Simulation summary

formula, symmetry, method, result
MgHgCdS3, No. 156, DFT (r2SCAN), unit cell volume 296.4 Å³; number of formula units Z 2; volume per atom 24.70 Å³
Hf3VN4, P-6m2, DFT (LDA), unit cell volume (8 atoms) 83.58 Å³
chalcopyrite LiGaTe2, -, BLYP, unit cell volume (16 atoms) 522.4 Å³
PaPuV2O8, No. 1, DFT (r2SCAN), cell volume V 140.9 Å³; number of formula units Z 1